First-principles data

PET-OMat-S (machine-learned potential) gives C3GeSiSn (P1, #1) a unit cell volume of 157.8 Å³ and a number of atoms in the cell of 12. r²SCAN+rVV10 gives the Ba-Pd-Bi compound Ba3PdBi2 (Pnma, #62) a unit cell volume (Z = 4) of 895.4 Å³. SOGGA predicts that HgBe4STe4 (R3m) has a unit cell volume (hexagonal axes, Z = 3) of 671.0 Å³. DFT (PBEsol) gives Ba2MgCl4I2 (I4/mmm) a unit cell volume (18 atoms) of 651.9 Å³ and a volume per atom of 36.22 Å³. PET-MAD-S 1.6 (machine-learned potential) gives BGaN2 (P3m1, #156) a unit cell volume of 34.37 Å³ and a number of formula units Z of 1. MS2 predicts that anatase hafnium(IV) oxide has a unit cell volume (Z = 4) of 167.9 Å³ and a volume per atom of 13.99 Å³. PW91 predicts that zirconium(IV) silicate (Cmmm, #65) has a unit cell volume (12 atoms) of 126.0 Å³. DFT (LDA) predicts that Bi2GeSb2Te7 (P-3m1, #164) has a unit cell volume (Z = 1) of 373.3 Å³. r²SCAN+U gives CrO3 (Ama2) a unit cell volume of 235.7 Å³ and a number of atoms in the cell of 16. DFT (LDA) gives B2Ge2H12N2 (P2_1/c, #14) a unit cell volume (36 atoms) of 309.5 Å³. DFT (PBEsol) gives the copper cadmium scandium sulfide CuCdScS3 (Cm, #8) a unit cell volume of 259.5 Å³, a number of formula units Z of 2 and a volume per atom of 21.63 Å³. SevenNet-0 (machine-learned potential) gives C3GeSi4 (Pmm2, #25) a unit cell volume of 100.6 Å³, a number of atoms in the cell of 8 and a volume per atom of 12.57 Å³. r²SCAN+rVV10 predicts that GdW3(N3)24 (P3) has a unit cell volume of 1119 Å³ and a number of formula units Z of 1. r²SCAN+rVV10 predicts that diphosphorus triselenide (P2_1/c, #14) has a unit cell volume of 505.4 Å³ and a number of formula units Z of 4. DFT (r2SCAN) predicts that Sm3BiO7 (Cmcm) has a unit cell volume (44 atoms) of 645.5 Å³. hybrid DFT (HSE06) gives the copper titanium oxide Cu12Ti5O16 (I23, #197) a unit cell volume (Z = 2) of 1343 Å³ and a volume per atom of 20.35 Å³. DFT (r2SCAN) gives C14 Laves phase Li2Ca (P63/mmc) a unit cell volume of 341.0 Å³ and a number of atoms in the cell of 12. PBE+D3(BJ) predicts that W2S3Se (Cm) has a unit cell volume of 215.9 Å³ and a number of formula units Z of 2. DFT (PBEsol) gives PbSn (R-3m) a unit cell volume (hexagonal axes, Z = 3) of 170.0 Å³ and a volume per atom of 28.33 Å³. MACE-MPA-0 (machine-learned potential) gives the manganese titanium oxide MnTiO4 (Cmmm, #65) (remark: not the ground state) a unit cell volume of 123.0 Å³, a number of atoms in the cell of 12 and a volume per atom of 10.25 Å³. MACE-MPA-0 (machine-learned potential) predicts that Ba3GeO (Pm-3m, #221) has a unit cell volume of 157.2 Å³ and a number of formula units Z of 1. BLYP gives alpha-bismuth sesquioxide a unit cell volume (20 atoms) of 373.2 Å³. MACE-MPA-0 (machine-learned potential) predicts that the cesium sodium palladium hydride CsNaPdH2 (I4mm, #107) has a unit cell volume (Z = 2) of 227.8 Å³. DFT (r2SCAN) gives the Ti-Co-Rh compound Ti4Co3Rh (R-3m, #166) a unit cell volume (hexagonal axes, Z = 3) of 330.0 Å³ and a volume per atom of 13.75 Å³.